DFT results

Within PBEsol, L21 VNi2Al is found to have a softest optical mode frequency at q = 0 (negative if unstable) of 124.2 cm⁻¹.

Fe-57 Mossbauer data on RbFePuSe3 in P2_1/m, #11 was studied in r2SCAN+rVV10, where its isomeric shift of Fe referred to alpha iron equals 0.54 mm/s, its Fe quadrupole splitting equals -1.09 mm/s, its Vzz at the Fe nucleus equals -6.06 ×10²¹ V/m², its asymmetry parameter of the electric field gradient at Fe equals 0.71 and its spin magnetization integrated over the Fe atomic sphere equals 3.31 μB.